Simulation summary

Within PBEsol, Na (Im-3m) (remark: doubtful) is found to have a mean linear thermal expansivity at room temperature of 58.76 ppm/K, a Grüneisen γ(300 K) of 1.224, a heat capacity at room temperature under constant pressure of 26.48 J/(mol K) and an entropy at 298.15 K of 48.84 J/(mol K). Experiment gives it a linear thermal expansion coefficient of 70 10⁻⁶/K (273 to 323 K), a Grüneisen parameter of 1.25 (298 K, from thermal expansion data), a heat capacity of 28.2 J/(mol K) (300 K) and a standard entropy of 12.2 cal/(mol K) (298 K, heat capacity integration). D022 tantalum trialuminide (TaAl3) (No. 139) was studied in PBEsol, where its lowest ω_opt(Γ) (< 0 if imaginary) equals 162.8 cm^-1, its mean linear thermal expansivity at room temperature equals 8.766 ppm/K, its α⊥c(300 K) equals 8.394 ppm/K, its linear thermal expansion coefficient parallel to the c axis at room temperature equals 9.510 ppm/K, its Grüneisen γ(300 K) equals 1.560 and its heat capacity at room temperature under constant pressure equals 89.28 J/(mol K). As measured, TaAl3 (I4/mmm) has a linear thermal expansion coefficient of 11.7 10⁻⁶/K.